Calculated properties

compound & symmetry & method & unit cell volume [Å³] & number of atoms in the cell \\
\hline
ordered CdSe$_{0.25}$Te$_{0.75}$ & #38 & PET-OMAD-S (machine-learned potential) & 522.7 & 16 \\
GeSSe & #164 & PBE+D3(BJ) & 124.8 & 6 \\